Simulation summary

compound  space group  theory  result
half-Heusler TiCoSb  -  DFT (LDA)  unit cell volume (12 atoms) 191.6 Å³
B2 PdAl  Pm-3m  MS1  unit cell volume (2 atoms) 28.23 Å³
Sr2FeNbO6  P4/mmm  SevenNet-l3i5 (machine-learned potential)  unit cell volume 131.9 Å³; number of formula units Z 1
La8Sb2Te4SeS  C2/m  DFT (r2SCAN)  unit cell volume 1047 Å³; number of formula units Z 2; volume per atom 32.72 Å³